First-principles data

Be$_4$TeSe$_3$ (Pmn2$_1$, orthorhombic)
functional: hybrid DFT (HSE06)
unit cell volume (16 atoms): 292.6 Å³

rhodium aluminide (R$\bar{3}$m, rhombohedral)
functional: DFT (r2SCAN)
unit cell volume (hexagonal axes): 79.18 Å³
number of atoms in the cell: 6

SrCaBi2 (P-6m2)
functional: r²SCAN+rVV10
unit cell volume: 440.9 Å³
number of atoms in the cell: 12
volume per atom: 36.74 Å³

Na$_3$Yb$_2$CrO$_6$ (C2/m, monoclinic)
functional: r²SCAN+U
unit cell volume: 292.6 Å³
number of atoms in the cell: 24

double perovskite AgBa$_2$IO$_6$
functional: DFT (PBE)
unit cell volume (Z = 4): 624.8 Å³
volume per atom: 15.62 Å³

BaCdGa$_3$ (I$\bar{4}$m2, tetragonal)
functional: DFT (PBEsol)
unit cell volume (10 atoms): 229.3 Å³

V$_6$GaNi (Pm$\bar{3}$, cubic)
functional: DFT (r2SCAN)
unit cell volume: 103.9 Å³
number of atoms in the cell: 8

Na$_2$PdP$_2$ (Cmcm, orthorhombic)
functional: r²SCAN+rVV10
unit cell volume (20 atoms): 417.0 Å³

Ba$_2$CaScTi$_2$O$_9$ (P$\bar{3}$m1, trigonal)
functional: DFT-LDA
unit cell volume: 186.0 Å³
number of formula units Z: 1

SrLaAu$_2$Ga$_2$ (P$\bar{3}$m1, trigonal)
functional: DFT (r2SCAN)
unit cell volume: 148.2 Å³
number of atoms in the cell: 6

Cs$_2$Li$_3$InS$_4$ (Ibam, orthorhombic)
functional: DFT (r2SCAN)
unit cell volume (40 atoms): 1006 Å³

wurtzite beryllium oxide
functional: DFT (r2SCAN)
unit cell volume: 27.40 Å³
number of atoms in the cell: 4

Y$_4$ZrSi (C2/m, monoclinic)
functional: DFT (r2SCAN)
unit cell volume: 2724 Å³
number of formula units Z: 16

fluorite-type tin dioxide
functional: hybrid DFT (HSE06)
unit cell volume (Z = 4): 128.5 Å³

KBaB$_5$O$_9$ (P2$_1$/c, monoclinic)
functional: vdW-DF-cx
unit cell volume (Z = 4): 789.1 Å³

TlGaSeTe (R3m)
functional: PBE+D3(BJ)
unit cell volume (hexagonal axes, Z = 3): 359.0 Å³